DFT results

When Au2(Se2O5)(SeO3)2 (C2/c, no. 15) is calculated with HSE06, the electronic permittivity is 3.92, the refractive index is 1.98, the birefringence is 0.307, the reflectance below the gap is 0.108 and the electronic polarisability is 30.7 Å³ per formula unit.

When BaYAgS3 (P2_1/m, no. 11) is calculated with r²SCAN and r²SCAN+rVV10, the electronic permittivity is 5.63, the ionic permittivity is 7.80, the refractive index is 2.37, the birefringence is 0.139, the reflectance below the gap is 0.166 and the electronic polarisability is 21.6 Å³ per formula unit.

We ran HSE06 on aluminum iodate (P6_3, no. 173) and found that its electronic permittivity is 3.57, its refractive index is 1.89, its birefringence is 0.093, its reflectance below the gap is 0.095 and its electronic polarisability is 20.4 Å³ per formula unit.

When gamma-barium pentafluoroaluminate is calculated with HSE06, the electronic permittivity is 2.16, the refractive index is 1.47, the birefringence is 0.009, the reflectance below the gap is 0.036 and the electronic polarisability is 6.26 Å³ per formula unit.

We ran r²SCAN and r²SCAN+rVV10 on Ba4Se3S (Pmmm, no. 47) and found that its electronic permittivity is 4.70, its ionic permittivity is 7.62, its refractive index is 2.17, its birefringence is 0.001, its reflectance below the gap is 0.136 and its electronic polarisability is 37.2 Å³ per formula unit.

We ran HSE06 on SrMnPtO6 (P312, no. 149) and found that its electronic permittivity is 8.56, its refractive index is 2.93, its birefringence is 1.344, its reflectance below the gap is 0.241 and its electronic polarisability is 20.5 Å³ per formula unit.

We ran HSE06 on ZnBe2S3 (Fdd2, no. 43) and found that its electronic permittivity is 5.01, its refractive index is 2.24, its birefringence is 0.012, its reflectance below the gap is 0.146 and its electronic polarisability is 13.1 Å³ per formula unit.

When AgGaO2 (I-42d) is calculated with r²SCAN, the electronic permittivity is 4.95, the ionic permittivity is 6.93, the refractive index is 2.22, the birefringence is 0.041, the reflectance below the gap is 0.144 and the electronic polarisability is 7.34 Å³ per formula unit.

We ran r²SCAN on CsC2N5 (C2/c, no. 15) and found that its electronic permittivity is 2.50, its ionic permittivity is 2.09, its refractive index is 1.58, its birefringence is 0.312, its reflectance below the gap is 0.051 and its electronic polarisability is 11.0 Å³ per formula unit.

We ran r²SCAN on Zr2TiSnO8 (P2, no. 3) and found that its electronic permittivity is 4.93, its ionic permittivity is 20.6, its refractive index is 2.22, its birefringence is 0.108, its reflectance below the gap is 0.144 and its electronic polarisability is 19.1 Å³ per formula unit.

We ran r²SCAN+U and HSE06 on Rb2KMoF6 (Fm-3m, no. 225) (remark: has imaginary modes) and found that its electronic permittivity is 2.07, its refractive index is 1.44, its birefringence is 0.000, its reflectance below the gap is 0.032, its electronic polarisability is 11.8 Å³ per formula unit and its highest polar longitudinal frequency is 544 cm-1.

We ran HSE06 on CsLuS2 (P63/mmc) and found that its electronic permittivity is 4.60, its refractive index is 2.15, its birefringence is 0.091, its reflectance below the gap is 0.133 and its electronic polarisability is 14.2 Å³ per formula unit.

When LiMoO2(PO4) (P2_1/c, no. 14) is calculated with r²SCAN, the electronic permittivity is 3.18, the ionic permittivity is 6.26, the refractive index is 1.78, the birefringence is 0.176, the reflectance below the gap is 0.079 and the electronic polarisability is 11.3 Å³ per formula unit.

We ran r²SCAN on Ag2InBSe4 (I-4, no. 82) and found that its electronic permittivity is 8.19, its ionic permittivity is 3.11, its refractive index is 2.86, its birefringence is 0.021, its reflectance below the gap is 0.233 and its electronic polarisability is 31.7 Å³ per formula unit.

We ran HSE06 on TaNb2O7F (Cmmm, no. 65) and found that its electronic permittivity is 5.22, its refractive index is 2.28, its birefringence is 0.479, its reflectance below the gap is 0.153 and its electronic polarisability is 18.5 Å³ per formula unit.

We ran r²SCAN on BaIr4S8 (C2/m, no. 12) and found that its electronic permittivity is 11.8, its ionic permittivity is 6.27, its refractive index is 3.43, its birefringence is 0.230, its reflectance below the gap is 0.301 and its electronic polarisability is 44.9 Å³ per formula unit.